- Ni5ZrAs (P4/mmm): SevenNet-0 (machine-learned potential) lowest optical-branch frequency at the BZ center (negative for an imaginary mode) 115.4 cm^-1
- VZr2C (P63/mmc): PBEsol lowest optical-branch frequency at the BZ center (negative for an imaginary mode) 39.43 cm^-1
- ScNiO3 (R-3c): SevenNet-0 (machine-learned potential) lowest optical-branch frequency at the BZ center (negative for an imaginary mode) -244.2 cm^-1
- NiCu2Zn (Fm-3m): HSE06 lowest optical-branch frequency at the BZ center (negative for an imaginary mode) 166.8 cm^-1